La₂MgAg₄Ga₃ (No. 115) was studied in r2SCAN meta-GGA, where its E above hull equals 93 meV per atom, its cohesion energy equals 3.34 eV/atom, its density of states at the Fermi level equals 0.69 per eV per atom, its Sommerfeld parameter γ from the bare DOS at E_F equals 16.2 mJ/(mol K²) and its theoretical density equals 7.20 g/cm^3.

Within PBEsol+DMFT, Co5Cu7 (Cmmm) is found to have a γ_el of 165.2 mJ/(mol K²).

Within r2SCAN meta-GGA, Hf6Zn6O (Fd-3m) is found to have an E above hull of 0.0 meV per atom, a cohesion energy of 4.52 eV/atom, a density of states at the Fermi level of 0.80 per eV per atom, a Sommerfeld parameter γ from the bare DOS at E_F of 24.3 mJ/(mol K²), a theoretical density of 11.75 g/cm^3 and an E_form (SOC) of -0.681 eV/atom.

Ti₂PdAs₂ (No. 194) was studied in r2SCAN meta-GGA, where its E above hull equals 203 meV per atom, its cohesion energy equals 4.56 eV/atom, its density of states at the Fermi level equals 0.32 per eV per atom, its Sommerfeld parameter γ from the bare DOS at E_F equals 3.80 mJ/(mol K²) and its theoretical density equals 6.94 g/cm^3.

Within GGA-PBEsol, NbSi₄C₅ (No. 119) is found to have a lowest zone-centre optic mode frequency (negative when imaginary) of 124.7 cm⁻¹, an average linear thermal expansion coefficient at 300 K of 0.631 ×10⁻⁶ K⁻¹, an overall Grueneisen parameter (T = 300 K) of 0.173, a heat capacity at constant pressure (300 K) of 155.2 J/(mol K) and a standard entropy at 298.15 K of 131.8 J/(mol K).

Within r2SCAN+rVV10, melt-quenched amorphous Al₂O₃–La₂O₃ (68 mol% Al₂O₃, 32 mol% La₂O₃) (remark: a learned potential made the glass) is found to have a phonon contribution to the entropy at 300 K of 2.15 k_B per atom and a zero-point vibrational energy (ZPVE) of 77.7 meV per atom.

Within r2SCAN meta-GGA, MoCoNi₃ (No. 8) is found to have an E above hull of 66 meV per atom, a cohesion energy of 4.84 eV/atom, a density of states at the Fermi level of 0.83 per eV per atom, a Sommerfeld parameter γ from the bare DOS at E_F of 9.75 mJ/(mol K²) and a theoretical density of 9.60 g/cm^3.

Within r2SCAN meta-GGA, La₂Mg₃Ag₂ (No. 12) is found to have an E above hull of 60 meV per atom, a cohesion energy of 2.87 eV/atom, a density of states at the Fermi level of 0.74 per eV per atom, a Sommerfeld parameter γ from the bare DOS at E_F of 12.32 mJ/(mol K²) and a theoretical density of 5.10 g/cm^3.

ScAgZn (No. 194) was studied in r2SCAN meta-GGA, where its E above hull equals 63 meV per atom, its cohesion energy equals 3.08 eV/atom, its density of states at the Fermi level equals 0.52 per eV per atom, its Sommerfeld parameter γ from the bare DOS at E_F equals 3.66 mJ/(mol K²) and its theoretical density equals 6.69 g/cm^3.

Within PBEsol+DMFT, PdPtBi₂O₈ (No. 10) (biaxial ε_∥ = -0.5%, (100) plane) (remark: doubtful: the cells may differ in a second way, such as a distortion that only some of them made, so their differences needn't come from the stated change) is found to have a γ_el of 11.34 mJ/(mol K²).

Within r2SCAN meta-GGA, HfPdSi (No. 62) is found to have an E above hull of 0.0 meV per atom, a cohesion energy of 6.02 eV/atom, a density of states at the Fermi level of 0.06 per eV per atom, a Sommerfeld parameter γ from the bare DOS at E_F of 0.42 mJ/(mol K²), a theoretical density of 10.81 g/cm^3 and an E_form (SOC) of -0.978 eV/atom.

Within PBEsol+DMFT, NiAl (No. 198) is found to have a γ_el of 1.778 mJ/(mol K²).

Within r2SCAN meta-GGA, CaIrIn₆ (No. 123) is found to have an E above hull of 53 meV per atom, a cohesion energy of 3.26 eV/atom, a density of states at the Fermi level of 0.36 per eV per atom, a Sommerfeld parameter γ from the bare DOS at E_F of 6.88 mJ/(mol K²), a theoretical density of 7.61 g/cm^3 and an E_form (SOC) of -0.313 eV/atom.

Within PBEsol+DMFT, TiGe (No. 198) is found to have a γ_el of 5.620 mJ/(mol K²).

Within r2SCAN meta-GGA, Mg₃RhZn₈ (No. 160) is found to have an E above hull of 40 meV per atom, a cohesion energy of 2.08 eV/atom, a density of states at the Fermi level of 0.21 per eV per atom, a Sommerfeld parameter γ from the bare DOS at E_F of 5.8 mJ/(mol K²) and a theoretical density of 6.43 g/cm^3.

Within r2SCAN, quasi-harmonic to first order, at constant pressure, with the electrons' part, if any, Lu2RuAl (P4/mmm) is found to have a heat capacity at constant pressure at 300 K (r2SCAN) of 97.2 J/(mol K).